Simulation summary

1. lithium cyanamide in I4/mmm, vanadium substituting for lithium: r²SCAN with HSE06 band edges transition level above valence band (-1/-2) 4.84 eV
2. BaSnO3(100) (Pm-3m) on Al2O3(100) (C2/m): r²SCAN+rVV10 work of separation 2.07 J/m², shortest distance across 1.93 Å, interface dipole -0.751 eV
3. MgNiP2O7 in P21: r²SCAN+U bulk modulus 57 GPa
4. P42/mnm ZnF2(110) on Pa-3 MgSe2(100): r²SCAN+rVV10 work of separation 1.15 J/m², shortest distance across 1.85 Å, interface dipole 0.439 eV
5. Sr3Mo2N6 (strontium molybdenum nitride) in Imm2, conduction electrons: HSE06 + spin-orbit coupling Seebeck coefficient at 300 K (doping 1e+18 per cm³) -515 μV/K, Seebeck coefficient at 300 K (doping 1e+19 per cm³) -317 μV/K, Seebeck coefficient at 300 K (doping 1e+20 per cm³) -127 μV/K, Seebeck coefficient at 300 K (doping 1e+21 per cm³) -40 μV/K
6. CaRh2Al2 intermetallic in P4/nmm, (100)-oriented surface, 6.4-Å-thick slab: r²SCAN surface energy 1.51 J/m2
7. MnIrPt6 in C2/m: r²SCAN net moment 0.00 μB/atom
8. Ba3Co(CN)3 in P63/m: r²SCAN vibrational free energy (50 K) 77 meV/atom, vibrational free energy (100 K) 73 meV/atom, vibrational free energy (200 K) 58 meV/atom, vibrational free energy (298 K) 35 meV/atom, vibrational free energy (600 K) -71 meV/atom, vibrational free energy (1000 K) -265 meV/atom
9. LaAu4Al3 intermetallic in P4/mmm, lattice parameters set to LaAu4Ga3 values: TM (remark: doubtful) density of states within about 0.2 eV of the Fermi level 0.536 states/eV per atom
10. CuTi2O2(PO4)2 in P21/c: r²SCAN elastic constant (C11) 136 GPa, elastic constant (C12) 105 GPa, elastic constant (C13) 83.6 GPa, elastic constant (C22) 165 GPa, elastic constant (C23) 92.3 GPa, elastic constant (C33) 190 GPa
11. Sc5TiIr6 intermetallic in Immm: r²SCAN interband ε2 (3 eV) 12, interband ε2 (5 eV) 17
12. BaAu9In2 intermetallic in R-3m: r²SCAN interband ε2 (0.5 eV) 117, interband ε2 (0.75 eV) 60, interband ε2 (1 eV) 39, interband ε2 (1.25 eV) 31, interband ε2 (1.5 eV) 19, interband ε2 (2 eV) 15
13. CeSbO4Cl in C2/m: r²SCAN shifted to the HSE06 gap refractive index at 589 nm (at 5° from c) 2.07, refractive index at 589 nm (along b) 2.15, refractive index at 589 nm (nearly perpendicular to the bc plane) 2.22
14. Rb2MnZr3O8 in R3m: r²SCAN+U nearest neighbours (Zr–O) 2.09 Å, nearest neighbours (Mn–O) 2.11 Å, nearest neighbours (Rb–O) 2.75 Å
15. WPd6Ag intermetallic in P4/mmm: r²SCAN bulk modulus 190 GPa
16. ZrCuSi (zirconium copper silicide) in P4/nmm: r²SCAN mean Bader basin volume (Zr) 15.1 Å³, mean Bader basin volume (Cu) 12.7 Å³, mean Bader basin volume (Si) 18.9 Å³
17. YRh2(110) (Fd-3m) on GeTe(110) (Fm-3m): r²SCAN+rVV10 shortest distance across 2.38 Å, interface dipole -0.917 eV
18. CaNiRhP2 (calcium nickel rhodium phosphide) in I-4m2: r²SCAN quadrupole coupling size (Ni) 4.16 MHz, highest NQR line (Ni) 2.08 MHz, field gradient Vzz (Rh) -0.85 ×10²¹ V/m², field gradient's asymmetry (Rh) 0.00, field gradient Vzz (P) 4.83 ×10²¹ V/m², field gradient's asymmetry (P) 0.06
19. CsK2NpO4 (cesium potassium neptunium oxide) in C2/m: r²SCAN+U sizes of spin moments (with spin-orbit coupling, Np) 1.63 μB, net spin moment (with spin-orbit coupling) 1.90 μB per formula unit
20. CaTiW(PO4)3 in Cc: r²SCAN+U electron density of states mass 4.3 m_e, effective density of conduction states at 300 K 2.3e+20 per cm³, distance to the next conduction band of its spin 0.02 eV, distance to the conduction bottom of the other spin 0.80 eV, hole mass 19 m_e, hole density of states mass 7.8 m_e
21. BaPtCuGa intermetallic in R3m: r²SCAN states at Fermi level with spin-orbit coupling 0.52 per eV per atom
22. non-crystalline SiC:H (10 at.% Si, 75 at.% C and 15 at.% H, ρ = 2.399 g/cm³): r²SCAN+rVV10 (remark: a learned potential made the glass) Cahill-Pohl minimum thermal conductivity at 300 K 1.8 W/(m K), Cahill-Pohl minimum thermal conductivity at high temperature 3.3 W/(m K), longitudinal speed of sound 11.1 km/s, transverse speed of sound 6.47 km/s
23. C12H23NO4 in Cc: r²SCAN+rVV10 field gradient Vzz (N) 3.43 ×10²¹ V/m², field gradient's asymmetry (N) 0.88, quadrupole coupling size (N) 1.70 MHz, highest NQR line (N) 1.65 MHz
24. CaCuGe3 (calcium copper germanide) in I4mm: r²SCAN permittivity at 633 nm (ε1) -2.0, permittivity at 633 nm (ε2) 22
25. LiLuPdSi (lithium lutetium palladium silicide) in F-43m: SevenNet-0 (machine-learned potential) energy of formation -0.68 eV/atom
26. GeSi7 in Cm, +1.6% (010) biaxial strain: LDA mean electron mass 0.27 m_e
27. YbMgSn intermetallic in P-62m, free holes: r²SCAN + spin-orbit coupling (remark: The undoped crystal's own electrons and holes change the coefficient by 10 μV/K or more up to 10²¹ per cm³ at 300 K, up to 10²¹ at 600 K and up to 10²¹ at 900 K, and the second set's often at heavier doping and lower temperature too. Those values, of which some even have their sign reversed, hang on the overlap, and on giving electrons and holes the same relaxation time. r2SCAN can close a real gap; The holes are so heavy that they may hop rather than move in bands, which the calculation assumes) Seebeck coefficient at 600 K (doping 1e+18 per cm³) -114 μV/K, Seebeck coefficient at 600 K (doping 1e+19 per cm³) -114 μV/K, Seebeck coefficient at 600 K (doping 1e+20 per cm³) -115 μV/K, Seebeck coefficient at 600 K (doping 1e+21 per cm³) -127 μV/K
28. AlB2-type yttrium disilicide: r²SCAN ratio of the second-greatest to the greatest of the three principal plasma energies 1, share of sunlight that a flat surface absorbs 30 %, transmittance of daylight through a film 10 nm thick 21 %, plasmonic quality −ε1/ε2 at 633 nm 0.85, reflectance at 633 nm 71 %, contrast of the reflectance between polarisations at 633 nm 26 points
29. K3H2GeNO3 in P-1, neutral vacant hydrogen site (VH) (site 2 of 2), 40-atom simulation cell: GW (G0W0@HSE06) calculated widest gap near the Fermi level 4.278 eV, calculated gap between filled and empty levels 4.278 eV
30. BaV6O11 (barium vanadium oxide) in P63/mmc, (10-10)-oriented surface, BaVO2 (out of BaVO4) termination above O: r²SCAN work function 3.27 eV
31. HfPt5Ge (hafnium platinum germanide) in P4/mmm: r²SCAN reflectance (450 nm) 65 %, reflectance (550 nm) 59 %, reflectance (633 nm) 60 %, reflectance (650 nm) 60 %
32. PbFeP2O7 in P21/c, for T = 300 K: r²SCAN+U frequency below which heat is carried in 100 nm grains (50%) 46 cm-1, frequency below which heat is carried in 100 nm grains (90%) 233 cm-1